{"compound": "corundum-type Ti2O3 (11-20) surface", "system": "5.0 Å thick", "method": "PBEsol+DMFT", "Sommerfeld coefficient γ [mJ/(mol K²)]": 12.530}
{"compound": "monoclinic Ba4IrSe", "space_group": "C2/m", "method": "r²SCAN+rVV10", "energy above the convex hull [meV/atom]": 90, "energy of cohesion [eV atom⁻¹]": 4.04, "density of states at the Fermi level [per eV per atom]": 0.51, "Sommerfeld parameter γ from the bare DOS at E_F [mJ/(mol K²)]": 7.14, "calculated density [g/cm3]": 4.86, "formation energy per atom including spin-orbit coupling [eV atom⁻¹]": -0.820}
{"compound": "amorphous Hf51Al49 oxynitride with 36% N", "method": "r²SCAN+rVV10", "remark": "a learned potential made the glass", "vibrational entropy S_vib at 300 K [k_B per atom]": 2.06, "zero-point vibrational energy [meV/atom]": 78.4}
{"compound": "Sc5AgZn4", "space_group": "P4/mmm", "method": "r2SCAN meta-GGA", "energy above the convex hull [meV/atom]": 0.0, "energy of cohesion [eV atom⁻¹]": 3.27, "density of states at the Fermi level [per eV per atom]": 0.74, "Sommerfeld parameter γ from the bare DOS at E_F [mJ/(mol K²)]": 17.4, "calculated density [g/cm3]": 5.26}
{"compound": "tetragonal Hf2Zr2MnFe3", "space_group": "P4/mmm", "system": "4/4 SL", "method": "PBEsol+DMFT", "Sommerfeld coefficient γ [mJ/(mol K²)]": 19.776}
{"compound": "triclinic AgAuBr3", "space_group": "P-1", "method": "r²SCAN+rVV10", "energy above the convex hull [meV/atom]": 78, "energy of cohesion [eV atom⁻¹]": 2.50, "density of states at the Fermi level [per eV per atom]": 0.24, "Sommerfeld parameter γ from the bare DOS at E_F [mJ/(mol K²)]": 2.80, "calculated density [g/cm3]": 6.65, "formation energy per atom including spin-orbit coupling [eV atom⁻¹]": -0.204}
{"compound": "monoclinic Y5AsTe5", "space_group": "C2/m", "method": "r²SCAN+rVV10", "energy above the convex hull [meV/atom]": 17, "energy of cohesion [eV atom⁻¹]": 5.09, "density of states at the Fermi level [per eV per atom]": 0.33, "Sommerfeld parameter γ from the bare DOS at E_F [mJ/(mol K²)]": 8.7, "calculated density [g/cm3]": 5.77, "formation energy per atom including spin-orbit coupling [eV atom⁻¹]": -1.695}
{"compound": "MgZrPt", "space_group": "Pnma", "method": "r2SCAN meta-GGA", "energy above the convex hull [meV/atom]": 36, "energy of cohesion [eV atom⁻¹]": 5.19, "density of states at the Fermi level [per eV per atom]": 0.64, "Sommerfeld parameter γ from the bare DOS at E_F [mJ/(mol K²)]": 4.53, "calculated density [g/cm3]": 8.99, "formation energy per atom including spin-orbit coupling [eV atom⁻¹]": -0.824}